{"formula": "hexagonal CaRh₆P₄", "sg": "P-6m2, #187", "xc": "r²SCAN", "ν": 0.37, "ρ [g/cm3]": 8.37, "bulk modulus under hydrostatic loading [GPa]": 213}
{"formula": "tetragonal Ba₂AuZn₄Ge₃", "sg": "P-4m2, #115", "xc": "r²SCAN", "ν": 0.33, "ρ [g/cm3]": 7.24, "bulk modulus under hydrostatic loading [GPa]": 61.7, "longitudinal elastic wave velocity (vl) [km s⁻¹]": 3.59}